DFT results

crystal	space group	system	functional	remark	highest optical phonon frequency at Γ [cm^-1]
InAlB2P4	I-42m	-	MACE-MPA-0 (machine-learned potential)	without LO-TO splitting	454
PdCu2Ag	P4/mmm	-	EAM (force field)	without LO-TO splitting	225
In4LiI5	R-3m	lattice fixed to that of Ag4LiI5	r2SCAN meta-GGA	without LO-TO splitting	272
MgAl2SnO6	R3	-	r2SCAN meta-GGA	without LO-TO splitting	712